Calculated properties

GaAlS3 [Cm, #8] was studied in MACE-MPA-0 (machine-learned potential), where its unit-cell volume (Z = 4) equals 393.0 Å³.
TiTaSi2 [Immm, #71] was studied in GGA-PBE, where its conventional cell volume (Z = 2) equals 122.5 Å³.
Within GGA-PBEsol, Ga2AlBN4 [P-42m, #111] is found to have a unit cell volume of 76.59 Å³ and a number of atoms in the cell of 8.
Within r²SCAN, Ta3B2 [P4/mbm, #127] is found to have a volume of the unit cell (10 atoms) of 125.7 Å³.
TiAl3 [I4/mmm] was studied in r²SCAN, where its unit cell volume equals 497.9 Å³ and its number of formula units Z equals 8.
Within r2SCAN+rVV10, C12H9F6N4P [P2_1, #4] is found to have a cell volume (Z = 2) of 679.7 Å³.
Y2GaAlC [P4/mmm] was studied in GGA-PBEsol, where its volume of the conventional unit cell equals 93.91 Å³ and its number of formula units Z equals 1.
Within GGA-PBE, RbTaO3 [P4mm] is found to have a cell volume V of 85.37 Å³ and a number of atoms in the cell of 5.